crystal  space group  method  result
Mo₃N₅Ta₂  P-6m2, no. 187  r²SCAN  unit cell volume 103.8 Å³; number of atoms in the cell 10
La2Ru2Al  Cmce  r²SCAN  conventional cell volume (Z = 4) 443.0 Å³; volume per atom 22.15 Å³
Ag₅Al₃  C2, no. 5  PET-OMat-S (machine-learned potential)  cell volume (16 atoms) 270.8 Å³
AlHSiSr  P3m1, no. 156  r²SCAN  cell volume (4 atoms) 76.60 Å³
MgPt₂Y  P4/mmm, no. 123  r²SCAN  cell volume V 74.60 Å³; number of formula units Z 1; volume per atom 18.65 Å³
LaCo2B2  I4/mmm  r2SCAN+rVV10  unit cell volume (Z = 2) 130.7 Å³
K2MgPd2O6  C2/m  r²SCAN  unit cell volume (Z = 2) 296.3 Å³
AlCuTe₂  R3m, no. 160  GGA-PBEsol  volume of the unit cell (hexagonal axes, 12 atoms) 323.4 Å³; volume per atom 26.95 Å³
SiGe3O8  C2  GGA-PBEsol  unit cell volume 353.2 Å³; number of formula units Z 2
CrGdO₃  Pnma, no. 62  r2SCAN+U  volume of the conventional unit cell 223.8 Å³; number of atoms in the cell 20
Ag₄S₃Zn  Pca2₁, no. 29  r2SCAN+rVV10  cell volume (Z = 8) 1228 Å³
BeCd₃Se₄  P-43m, no. 215  GGA-PBEsol  unit cell volume 199.3 Å³; number of atoms in the cell 8; volume per atom 24.92 Å³